First-principles data

compound  symmetry  case  method  remark  result
InMg5  C2/m, no. 12  Zn_Mg center (site 3 of 3), 1 of 45 replaced  DFT-PBEsol  doubtful  near-Fermi-level density of states (DOS, window half-width ≈ 0.4 eV) 0.394 states/eV per atom
SnV3  P4/mmm, no. 123  In_Sn center, 1 of 8 replaced  DFT-PBEsol  -  near-Fermi-level density of states (DOS, window half-width ≈ 0.4 eV) 0.946 states/eV per atom
La3Ga6Si5Ge  R3  -  hybrid DFT (HSE06)  -  near-Fermi-level density of states (DOS, window half-width ≈ 0.4 eV) 0.279 states/eV per atom; enthalpy of mixing ΔH_mix from the P-3m1 end members LaGa2Ge2 and LaGa2Si2 -0.148 meV per atom
L21 InAg2Sc  -  Zn_Ag center, 1 of 16 replaced  DFT (r2SCAN)  -  near-Fermi-level density of states (DOS, window half-width ≈ 0.4 eV) 0.347 states/eV per atom
IrRhIn2  Fm-3m  -  DFT (LDA)  -  near-Fermi-level density of states (DOS, window half-width ≈ 0.4 eV) 0.521 states/eV per atom
MoTiGeC3  P3m1, no. 156  -  DFT-PBEsol  -  near-Fermi-level density of states (DOS, window half-width ≈ 0.4 eV) 0.189 states/eV per atom
Al2Zr6BC  Fm-3m, no. 225  1:1 superlattice  OFR2  doubtful: the average over energy may be far from the value at the Fermi level itself, and can even change the other way  near-Fermi-level density of states (DOS, window half-width ≈ 0.4 eV) 0.478 states/eV per atom
ZnAg5As  P4/mmm, no. 123  -  HSE12s  -  near-Fermi-level density of states (DOS, window half-width ≈ 0.4 eV) 0.236 states/eV per atom